Computed values

(GaₓY₁₋ₓ)₂O₃ (x = 0.625) in C2/m, disordered solid solution
functional: r²SCAN
remark: The cell didn't keep the structure that is given, since its atoms moved up to 1.2 Å from their sites, so its values are those of a distorted form
mean bond length dav(Ga–O): 2.02 Å
mean bond length dav(Y–O): 2.27 Å

AlₓY₁₋ₓB₂ (x = 0.5) in P6/mmm, disordered solid solution
functional: r²SCAN
remark: The cell didn't keep the structure that is given, since its atoms moved up to 0.9 Å from their sites, so its values are those of a distorted form
mean bond length dav(Al–B): 2.68 Å
mean bond length dav(Y–B): 2.66 Å